Simulation summary

MoCTe (space group Cmc21) / PBE+D3(BJ) / cell volume: 197.7 Å³ / number of formula units Z: 4
Cd4SeS2Te (space group Cm) / HSE06 / cell volume: 458.6 Å³ / number of formula units Z: 2 / volume per atom: 28.66 Å³
CuPd3 (space group I4/mmm, tetragonal) / r2SCAN / cell volume (8 atoms): 113.2 Å³
BaCdGeSe4 (space group Ama2) / r²SCAN+rVV10 / cell volume (Z = 4): 833.8 Å³